HgZnS2 in P-4m2, no. 115
functional: Boltzmann equation in r2SCAN+rVV10
max/min LTC anisotropy at 300 K (DFT-r2SCAN + BTE): 2.62
smallest eigenvalue of the κ_L tensor at 300 K (r2SCAN-BTE): 1.04 W/m·K
r2SCAN+vdW average phonon linewidth-to-frequency ratio at 300 K: 3.6 %
orientation-averaged phonon thermal conductivity at 300 K from r²SCAN Boltzmann transport calculations: 2.16 W/m·K

Th2C2Te in C2/c
functional: Boltzmann equation in r2SCAN
remark: without scattering by electrons; metallic, and in good metals electrons carry most of the heat; the lattice part leaves out scattering by electrons, so may be too high
max/min LTC anisotropy at 300 K (DFT-r2SCAN + BTE): 1.27
smallest eigenvalue of the κ_L tensor at 300 K (r2SCAN-BTE): 4.76 W/m·K
Tr(κ_L)/3 (r2SCAN, T = 300 K): 5.58 W/m·K